Calculated properties

* MgSbS2Cl (C2/m): SCAN cell volume V 451.6 Å³, number of formula units Z 4, volume per atom 22.58 Å³
* SrNi4As3 (P4/mmm): r²SCAN unit-cell volume (8 atoms) 132.8 Å³, volume per atom 16.60 Å³
* FeCo3Pt (P21/m): PET-OMat-S (machine-learned potential) unit cell volume (10 atoms) 121.4 Å³
* Rh4Cu (I4/m): HSE conventional cell volume 132.2 Å³, number of atoms in the cell 10
* PrIrIn2 (Cmcm): r²SCAN volume of the unit cell 368.3 Å³, number of formula units Z 4
* HgBeSe2 (C2/c): r2SCAN+rVV10 volume of the unit cell 374.7 Å³, number of formula units Z 4, volume per atom 23.42 Å³
* BaMoSe3 (P63/mmc): optPBE-vdW unit cell volume (10 atoms) 264.8 Å³
* C6H8I4Hg2N2 (P-1): r2SCAN+D4 conventional cell volume 395.5 Å³, number of formula units Z 1
* Sr4HfTiO8 (Pbam): r²SCAN cell volume V 400.4 Å³, number of formula units Z 2
* antifluorite Li2Te: PET-OMATPES (a learned potential that was trained on r2SCAN), at its own relaxed structure and not DFT's volume of the conventional unit cell (12 atoms) 274.8 Å³
* NiIrPt4Al8 (P2/m): HSE volume of the unit cell (14 atoms) 208.7 Å³
* CsCr2NS2 (Pmm2): GGA-PBE unit cell volume (Z = 1) 115.5 Å³
* NaSnF3 (R3c): r²SCAN unit cell volume (hexagonal axes) 523.5 Å³, number of atoms in the cell 30
* Na2Ti3Cl8 (R-3m): r2SCAN+U unit cell volume (hexagonal axes) 957.1 Å³, number of formula units Z 3, volume per atom 24.54 Å³
* SrLa2Y9Zn2S10 (P4/nmm): r²SCAN cell volume 1105 Å³, number of formula units Z 2
* SrPbHf2O6 (Imm2): r²SCAN unit cell volume (20 atoms) 274.0 Å³
* W2CoNi2Si4 (P3m1): HSE volume of the conventional unit cell 123.9 Å³, number of atoms in the cell 9, volume per atom 13.77 Å³
* Cd2CoO4 (P21/c): r2SCAN+U volume of the unit cell 157.2 Å³, number of formula units Z 2
* Li4Sc3Zr7Ir8Cu3Sn6Sb4 (Cm): r²SCAN conventional cell volume (Z = 2) 1296 Å³
* PtCu2 (P21/m): PET-OMAD-S (machine-learned potential) unit cell volume 76.27 Å³, number of atoms in the cell 6
* Ni3Sn4 (C2/m): r²SCAN unit-cell volume 248.4 Å³, number of formula units Z 2
* CoNi2Pd (P4/mmm): EAM (force field) conventional cell volume 48.47 Å³, number of formula units Z 1
* stannite CuMn2InSe4: r²SCAN unit cell volume (16 atoms) 395.0 Å³
* Cu6Au5Sb (Immm): r²SCAN cell volume V 360.5 Å³, number of formula units Z 2, volume per atom 15.02 Å³
* Ba3Sr2Ti5O15 (C2/m): vdW-DF-cx unit cell volume 615.0 Å³, number of atoms in the cell 50, volume per atom 12.30 Å³
* NaLa2C3O9F (P-6m2): SevenNet-l3i5 (machine-learned potential) cell volume V 200.0 Å³, number of formula units Z 1, volume per atom 12.50 Å³
* TiIrMgAl (F-43m): PET-OMat-S (machine-learned potential) unit cell volume 244.4 Å³, number of formula units Z 4, volume per atom 15.28 Å³
* ScIn3AlN5 (R3m): r2SCAN-L unit cell volume (hexagonal axes) 432.8 Å³, number of formula units Z 3, volume per atom 14.43 Å³
* KAu3Te2 (P-3m1): r2SCAN+rVV10 volume of the unit cell 187.1 Å³, number of formula units Z 1, volume per atom 31.18 Å³
* TaNbMoWSe8 (Pmm2): GFN1-xTB (tight binding) unit-cell volume 224.2 Å³, number of atoms in the cell 12
* Al5BAs6 (P3m1): LAK volume of the conventional unit cell (12 atoms) 264.8 Å³
* Cu2CdGeTe2S2 (C2): r²SCAN volume of the unit cell (16 atoms) 382.4 Å³